DFT results

Compound	Symmetry	System	Method	Lattice strain perpendicular to the (110) planes [%]
Ga<sub>2</sub>S<sub>2</sub>Te	I4<sub>1</sub>md, tetragonal	(110) biaxial strain, ε = +0.75%	r2SCAN meta-GGA	-0.505
Ta<sub>5</sub>VCr<sub>2</sub>	I4/mmm, tetragonal	(110) biaxial strain, ε = +1.5%	r2SCAN meta-GGA	-1.754